First-principles data

ΔSCF with r²SCAN (spin-purified singlet) predicts that (+2, 0)%-strained hexagonal BN with the boron atoms at (-1,0) and (0,0) and the nitrogen atoms at (-1,-1) and (1,1) replaced by carbon has a zero-phonon line of 1.840 eV. VASP (PBE, k-mesh) predicts that 3C-SiC:OV⁰ at ε = (−1, −1, −1)% has a zero-phonon line of 1.154 eV and a Huang-Rhys factor S of 1.46.